Simulation summary

At the r2SCAN meta-GGA level, NiIn2AlO6 [R3, No. 146] shows a net moment of 0.10 μB/atom.

At the r²SCAN shifted to the HSE06 gap level, CuH [P63mc] shows a calculated onset above band gap of 0.94 eV, an onset of direct absorption at 10 per μm of 2.63 eV, a direct absorption at 589 nm of 0.00 per μm and an efficiency of an ideal solar cell 0.5 μm thick by direct absorption of 7.5 %.

According to r2SCAN meta-GGA, YCo4Ga [F-43m, No. 216] has an electrons per atom (filled shells, Y 4d) of 2.5, a band centre from the Fermi level (filled shells, Y 4d) of -2.92 eV, an electrons per atom (filled shells, Co 3d) of 7.7, a band centre from the Fermi level (filled shells, Co 3d) of -2.71 eV, an electrons per atom (filled shells, Ga 4s) of 1.2 and a band centre from the Fermi level (filled shells, Ga 4s) of -7.05 eV.

At the MS2 level, CaScNi2As2 [P-3m1, No. 164] (on the lattice of CaYNi2As2) shows a density of states within about 0.2 eV of the Fermi level of 0.512 states/eV per atom.